Formula; Space group; System; Method; Result; lab value
rhombohedral BaHg; R-3m, #166; -; PET-OMAD-S (machine-learned potential); "direction-averaged CLTE at room temperature 23.83 ppm/°C; mean Gruneisen parameter ⟨γ⟩ (300 K) 1.595; C_p at room temperature 51.26 J/(mol K); S_298.15 119.04 J/(mol K)"; -
rhombohedral Lu₃Nb₂C₅; R-3m, #166; -; a learned potential, quasi-harmonic to first order, at constant pressure, on a structure that the potential relaxed and DFT didn't; heat capacity at constant pressure at 300 K by a learned potential 199 J/(mol K); -
orthorhombic ZrTi₂C₃; Immm, #71; -; PBEsol; "lowest optical phonon frequency at Γ (imaginary shown as negative) 248.8 cm-1; direction-averaged CLTE at room temperature 5.856 ppm/°C; mean Gruneisen parameter ⟨γ⟩ (300 K) 1.605; C_p at room temperature 108.84 J/(mol K); S_298.15 86.64 J/(mol K)"; -
trigonal EuB₂O₃F₂; P31m, #157; -; a learned potential, harmonic, on a structure that the potential relaxed and DFT didn't; "upper edge divided by lower edge of the lowest-frequency gap in the phonon spectrum computed with a machine-learning force field (1 without a gap) 1.09; MLIP zero-point energy E_ZPE 100.7 meV per atom; MLIP vibrational entropy S_vib at 298 K 121.6 J/(mol K)"; -
MgSnP2; I-42d; -; PBEsol, quasi-harmonic to first order, at constant pressure, with the electrons' part, if any; molar heat capacity C_p at room temperature using the PBEsol functional 89.2 J/(mol K); -
tetragonal SmCo₂B₂; I4/mmm, #139; -; PBEsol, harmonic; "vibrational entropy at 298 K (PBEsol) 102.0 J/(mol K); lowest phonon frequency at cell-doubling q-points (PBEsol, negative if imaginary) 91 cm-1; PBEsol wavenumber of the highest mode at q = 0 with no LO-TO correction 613 cm-1; ⟨ω_ph⟩ from PBEsol 343 cm-1; phonon zero-point energy (ZPE) with the PBEsol functional 63.9 meV per atom; top-to-bottom frequency ratio of the lowest-lying gap in the PBEsol phonon spectrum (1 when there is no gap) 1.34"; -
cubic Ca₃PbTe₄; Pm-3m, #221; -; PBEsol; "direction-averaged CLTE at room temperature 17.11 ppm/°C; mean Gruneisen parameter ⟨γ⟩ (300 K) 1.670; C_p at room temperature 199.44 J/(mol K); S_298.15 356.16 J/(mol K); optical anisotropy Δn (n_e − n_o) 0.000"; -
zinc-blende AlSb; -; -; PET-OMAD-S (machine-learned potential); "direction-averaged CLTE at room temperature 2.537 ppm/°C; mean Gruneisen parameter ⟨γ⟩ (300 K) 0.293; C_p at room temperature 45.50 J/(mol K); S_298.15 65.10 J/(mol K)"; linear thermal expansion coefficient 4.2 10⁻⁶/K (sphalerite, 300 K), Grüneisen parameter 0.6 (high-temperature value, thermal expansion), heat capacity 48.4 J/(mol K) (273 K), standard entropy 64.9 J/(mol K) (cubic, 298 K)
O3-NaCrO2; R-3m; -; harmonic phonons (r2SCAN+U, with PBEsol+U's Born charges); phonon heat capacity at 298 K in the harmonic approximation (r2SCAN+U) 75.6 J/(mol K); -
rock-salt AgBr; Fm-3m; at 2 GPa; PBEsol; "direction-averaged CLTE at room temperature 22.05 ppm/°C; mean Gruneisen parameter ⟨γ⟩ (300 K) 2.256; C_p at room temperature 51.26 J/(mol K); S_298.15 100.00 J/(mol K)"; "AgBr (Fm-3m) at ambient pressure: Grüneisen parameter 2.28 (derived from expansion, compressibility and heat capacity), heat capacity 54.599 J/(mol K) (298.15 K), standard entropy 107.1 J/(mol K) (298.15 K); AgBr (cubic, Fm-3m) at ambient pressure: linear thermal expansion coefficient 35 10⁻⁶/K (350 K)"
tetragonal ordered Cd₀.₅Zn₀.₅S; P-4m2, #115; -; PBEsol; "lowest optical phonon frequency at Γ (imaginary shown as negative) 61.85 cm-1; mean high-frequency relative permittivity 6.276; direction-averaged CLTE at room temperature 5.365 ppm/°C; mean Gruneisen parameter ⟨γ⟩ (300 K) 0.646; C_p at room temperature 45.84 J/(mol K); S_298.15 65.92 J/(mol K)"; -
AlB2-type HfB₂; -; at a pressure of 10 GPa; LDA; S_298.15 38.94 J/(mol K); HfB2 (P6/mmm) at ambient pressure: standard entropy 10.2 cal/(mol K) (298 K)
cubic YHg; Pm-3m, #221; -; PET-OMAD-S (machine-learned potential); "direction-averaged CLTE at room temperature 16.14 ppm/°C; mean Gruneisen parameter ⟨γ⟩ (300 K) 1.961; C_p at room temperature 50.48 J/(mol K); S_298.15 100.32 J/(mol K)"; -
rock-salt NaCl; Fm-3m, #225; -; PBE; "direction-averaged CLTE at room temperature 39.50 ppm/°C; mean Gruneisen parameter ⟨γ⟩ (300 K) 1.673; C_p at room temperature 50.82 J/(mol K); S_298.15 73.42 J/(mol K)"; linear thermal expansion coefficient 40 10⁻⁶/K (halite, 273 to 373 K), Grüneisen parameter 1.62 (adiabatic decompression), heat capacity 49.8 J/(mol K) (cubic, single crystal), standard entropy 72.1 J/(mol K) (halite, 298.15 K)
cubic Ca₂La₂Sb₃; I2₁3, #199; -; a learned potential, quasi-harmonic to first order, at constant pressure, on a structure that the potential relaxed and DFT didn't; heat capacity at constant pressure at 300 K by a learned potential 172.9 J/(mol K); -
hexagonal WSi; P-6m2, #187; -; PET-OMAD-S (machine-learned potential); S_298.15 51.86 J/(mol K); -